DFT results

compound	space group	theory	remark	result
cubic Co₇Ge₆Zr₄	Im3̄m	r2SCAN	-	cell volume V (Z = 2) 479.3 Å³; volume per atom 14.10 Å³
monoclinic HfN₅Y₄	C2/m	r2SCAN	-	unit cell volume 277.6 Å³; number of atoms in the cell 20; volume per atom 13.88 Å³
orthorhombic Ni₂Sc₂Si	Cmce	r2SCAN	-	volume of the unit cell 307.0 Å³; number of formula units Z 4
monoclinic CdGeO₅Pt	C2/c	r2SCAN	-	unit-cell volume 387.5 Å³; number of atoms in the cell 32
tetragonal CaN₂	I4/mmm	rev-vdW-DF2	-	unit cell volume (Z = 2) 76.49 Å³
rhombohedral GeNb₂O₆	R3	MACE-MPA-0 (machine-learned potential)	-	unit cell volume (hexagonal axes, 81 atoms) 1142 Å³
GaAlN2	R3m	PBE+D3(BJ)	-	conventional cell volume (hexagonal axes) 134.7 Å³; number of formula units Z 3
cubic F₃RbZn	Pm3̄m	PBEsol	-	unit cell volume (5 atoms) 69.11 Å³; volume per atom 13.82 Å³
Cd4Hg2S3Te3	Cm	PET-OMAD-S (machine-learned potential)	-	unit cell volume (24 atoms) 704.0 Å³
α-quartz SiO2	P3121	BKS (force field)	-	unit-cell volume 114.5 Å³; number of atoms in the cell 9; volume per atom 12.72 Å³
monoclinic Cl₄Cs₂NaTl	P2/m	r2SCAN+rVV10	-	unit-cell volume 269.0 Å³; number of atoms in the cell 8
monoclinic Al₂BGaN₄	Cm	PBE	-	unit cell volume 314.9 Å³; number of atoms in the cell 32; volume per atom 9.842 Å³
monoclinic InO₇VY₂	Cm	PET-OMat-S+D3(BJ) (machine-learned potential)	-	cell volume (Z = 2) 344.4 Å³
Ba4Ta2O9	P-6	HSE06	-	unit cell volume (Z = 3) 781.7 Å³
corundum-type Ti2O3	R-3c	PET-OMATPES (a learned potential that was trained on r2SCAN), at its own relaxed structure and not DFT's	-	cell volume (hexagonal axes, 30 atoms) 311.4 Å³
trigonal Ca₃Hf₆N₈	P3̄m1	PBEsol	-	unit-cell volume 223.0 Å³; number of atoms in the cell 17
monoclinic Au₃In₂Ni₂Pd₂	Cm	PBEsol	-	unit cell volume 280.0 Å³; number of atoms in the cell 18; volume per atom 15.55 Å³
ZnV2O4(OH)2	Pnma	r2SCAN+U	-	unit cell volume 413.6 Å³; number of atoms in the cell 44
LiSnAs	R-3m	GAM	doubtful: it relaxed to a cell whose proportions differ from the given one's by over 8%	volume of the unit cell (hexagonal axes, Z = 6) 464.0 Å³; volume per atom 25.78 Å³
trigonal IrKTe₂	P3̄m1	TM	-	unit cell volume (Z = 1) 110.2 Å³
hexagonal SeZn	P6₃/mmc	BLYP	-	unit cell volume (4 atoms) 84.20 Å³
Au₂K Laves phase	-	LDA	-	cell volume 253.9 Å³; number of atoms in the cell 12
rhombohedral Cr₂GaN	R3̄m	MACE-MPA-0 (machine-learned potential)	-	cell volume (hexagonal axes) 131.7 Å³; number of formula units Z 3; volume per atom 10.97 Å³
Ta4TiNb4	Fmmm	HSE06	-	unit-cell volume 643.1 Å³; number of formula units Z 4